Calculated properties

Calculations on MgRu$_{2}$ZnGa$_{2}$ (space group P$\bar{3}$m1, No. 164) with r²SCAN yield a cell volume per atom of 14.3 Å3/atom. Calculations on BaY$_{2}$F$_{8}$ (BYF) (space group P4/mmm, No. 123) with r²SCAN (remark: without LO-TO splitting) yield a top zone-centre optical mode of 460 1/cm. With r²SCAN+rVV10, we obtain for P63/mmc RhTe(10-10) on P4/mcc NbTe4(100) an interface separation energy of 0.385 J/m², a shortest interatomic distance across the interface of 2.96 Å and a junction contact potential of -0.0912 eV. With PET-OMAD-S (machine-learned potential), we obtain for YInGaAlN$_{4}$ (space group Pm, No. 6) a G$_{H}$ of 52.90 GPa, an E$_{VRH}$ of 141.1 GPa, a highest Γ-point phonon frequency of the simulation cell of 701.0 1/cm, a ΔH$_{mix}$ relative to YGa$_{2}$AlN$_{4}$ (Pmm2) and YIn$_{2}$AlN$_{4}$ (Pmm2) of 0.832 meV atom⁻¹, a Poisson's ratio (Hill) of 0.334 and a longitudinal wave speed c$_{L}$ in a polycrystal of 6.215 km/s. With r²SCAN, we obtain for Pa$_{2}$AsN$_{2}$ (space group P$\bar{3}$m1, No. 164) an average QTAIM atomic volume of Pa of 18.3 Å^3, an average QTAIM atomic volume of As of 26.5 Å^3 and an average QTAIM atomic volume of N of 13.1 Å^3. With r²SCAN, we obtain for Y$_{4}$Ru$_{3}$Ga (space group P4/mmm, No. 123) a 4d-projected electron count per Y site in the occupied bands of 2.0, a centre of gravity of the occupied Y 4d states with respect to the Fermi energy of -2.00 eV, a 4d-projected electron count per Ru site in the occupied bands of 7.5, a centre of gravity of the occupied Ru 4d states with respect to the Fermi energy of -1.65 eV, a 4s-projected electron count per Ga site in the occupied bands of 1.2 and a centre of gravity of the occupied Ga 4s states with respect to the Fermi energy of -6.54 eV. Calculations on Rb$_{3}$Tb$_{2}$DyO$_{6}$ (space group C2/m, No. 12) with r²SCAN yield an electron band mass of 0.59 mₑ. Calculations on SrCaPdAu (space group Amm2, No. 38) with r²SCAN yield a CIELAB lightness L* of 78, an a* of 2, a CIE 1976 b* coordinate of 6 and a CIE 1976 a,b chroma of 6. With rVV10, we obtain for CFN (space group Pmmn, No. 59) (at 1.5 GPa) a lowest ω$_{opt}$(Γ) (< 0 if imaginary) of 39.87 1/cm. Calculations on InGa$_{4}$P$_{3}$As$_{2}$ (space group R3m, No. 160) with PET-OMAD-S (machine-learned potential) yield a lowest ω$_{opt}$(Γ) (< 0 if imaginary) of 39.24 1/cm. Calculations on C$_{5}$H$_{8}$N$_{2}$O (space group P$\bar{1}$, No. 2) with r²SCAN+rVV10 yield an EFG tensor eigenvalue V$_{zz}$ for O of -13.7 ×10²¹ V/m², an O quadrupolar asymmetry parameter η$_{Q}$ of 0.41, an O NQCC (absolute value) of 8.48 MHz and a highest ν$_{NQR}$(O) of 2.47 MHz. With HSE, we obtain for the (111) surface of MnPO4·H2O (space group C2/c) (ending in O over O, from the bulk band edges) a VBM depth below vacuum of 9.16 eV. Calculations on the (1 1 0) face of Y$_{3}$TaO$_{7}$ (space group Cmcm, No. 63) (terminated by half a layer of O over 2 O and Y, from the bulk band edges) with r²SCAN yield a CBM depth below vacuum of 2.18 eV. With r²SCAN, we obtain for Ca$_{3}$Ag$_{4}$Zn$_{4}$ (space group C2/m, No. 12) a ⟨q$_{Bader}$⟩(Ca) of 1.41 e, a ⟨q$_{Bader}$⟩(Ag) of -0.88 e and a ⟨q$_{Bader}$⟩(Zn) of -0.18 e. With r²SCAN, we obtain for BaCuV2O7 (space group Pnma) (at 600 K) a median v$_{g}$ of heat-carrying phonons along the direction of lowest κ of 2.0 km/s and a median τ of heat-carrying phonons along the direction of lowest κ of 3.5 ps. Calculations on the rhombohedral Cs$_{2}$O(0001)/hexagonal InGaO$_{3}$(0001) interface with r²SCAN+rVV10 yield an interface separation energy of 0.604 J/m², a shortest interatomic distance across the interface of 2.90 Å and an interfacial dipole of -2.29 eV.